Sn2ZrSe4 in Pbam, no. 55
functional: r2SCAN+rVV10
calculated density: 5.37 g cm⁻³
decomposition energy ΔEd (compound minus competing phases): 38 meV atom⁻¹
E_coh: 4.30 eV/atom

chalcostibite CuSbS2, 121Sb Mössbauer spectrum
functional: r2SCAN+rVV10
Sb isomer shift relative to InSb: -5.18 mm/s
electric quadrupole interaction parameter eQV_zz for antimony: 10.72 mm/s
Vzz at the Sb nucleus: -24.5 ×10²¹ V/m²
Sb quadrupolar asymmetry parameter ηQ: 0.11

InGdBa2Se5 in Cmc2_1, no. 36, absolute temperature 300 K
functional: r2SCAN+rVV10
lattice thermal conductivity along the a axis within a single 100 nm grain: 2.4 W m-1 K-1
b-axis lattice thermal conductivity of a single 100 nm grain: 0.67 W m-1 K-1
lattice thermal conductivity along the c axis within a single 100 nm grain: 0.89 W m-1 K-1

V4KO10 in Cmcm, no. 63
functional: optB88-vdW
remark: in its own antiferromagnetic order
total magnetic moment per atom: 0.00 μ_B/atom

Ga6ZrSc5 in Cmmm, no. 65
functional: r2SCAN
average atomic basin volume of scandium from Bader analysis: 12.2 Å3
average atomic basin volume of zirconium from Bader analysis: 17.6 Å3
average atomic basin volume of gallium from Bader analysis: 24.2 Å3

YGaTe in P-3m1
functional: r2SCAN+rVV10
calculated density: 5.56 g cm⁻³
E_coh: 4.30 eV/atom
electronic density of states at the Fermi level N(EF): 0.242 per eV per atom

Al2Au2Eu in P4/nmm, no. 129
functional: r2SCAN
resistivity–mean free path product along the worst axis: 25.0 ×10⁻¹⁶ Ω m²

BaGeP in P-6m2, no. 187
functional: HSE06
theoretical band gap: 0.00 eV

(001)-oriented In5AgLa surface in P4/mmm, no. 123, top layer half a layer of Ag, then 2 In
functional: r2SCAN
surface relaxation Δz of the outer Ag atoms (relative to the slab center, outward positive): -0.58 angstrom

CuSc2P4O14 in P2_1/c, no. 14
functional: r2SCAN
shear modulus G: 37.2 GPa
Young's modulus: 90.5 GPa
negative ratio of transverse to axial strain: 0.22
calculated density: 2.87 g cm⁻³
bulk modulus under hydrostatic loading: 49.9 GPa
Ranganathan–Ostoja-Starzewski anisotropy index: 0.80

amorphous Si11Se89
functional: r2SCAN+rVV10
remark: a learned potential made the glass; this method failed its lab check; its conductivities tend to be low
kAF (T = 100 K): 0.117 W m-1 K-1
kAF (T = 150 K): 0.123 W m-1 K-1
kAF (T = 200 K): 0.125 W m-1 K-1
kAF (T = 250 K): 0.126 W m-1 K-1
kAF (T = 400 K): 0.128 W m-1 K-1
kAF (T = 500 K): 0.128 W m-1 K-1

BaSrMgRh in R3m
functional: r2SCAN+rVV10
average atomic basin volume of barium from Bader analysis: 44.2 Å3
average atomic basin volume of strontium from Bader analysis: 37.4 Å3
average atomic basin volume of magnesium from Bader analysis: 13.3 Å3
average atomic basin volume of rhodium from Bader analysis: 50.3 Å3

P3_121 GeO2 (01-11) on Ia-3 Lu2O3 (100), coincidence cell 2
functional: r2SCAN+rVV10
minimum interfacial distance: 1.70 angstrom

Al4Tb in Imma, no. 74
functional: r2SCAN
Tb 5d PDOS at EF (states/eV/Tb atom): 0.33
Al 3p PDOS at EF (states/eV/Al atom): 0.18

Pt2YGe2 in I4/mmm, no. 139
functional: r2SCAN+rVV10
formation energy per atom: -0.89 eV/atom

Zr2Cu2AgNaS6 in C2/m, no. 12, superlattice with a 2 + 2 repeat
functional: r2SCAN
remark: doubtful
directional harmonic mean hole mass ⟨1/mh*⟩⁻¹: 0.626 m_e